Simulation summary

We ran DFT-r2SCAN on K2TcO2F4 (C2/m) and found that its nearest neighbours (Tc–O) is 1.75 Å, its nearest neighbours (Tc–F) is 1.95 Å and its nearest neighbours (K–F) is 2.81 Å. When SrGa2 (P6/mmm) is calculated with DFT-r2SCAN, the nearest neighbours (Ga–Ga) is 2.49 Å and the nearest neighbours (Sr–Ga) is 3.45 Å.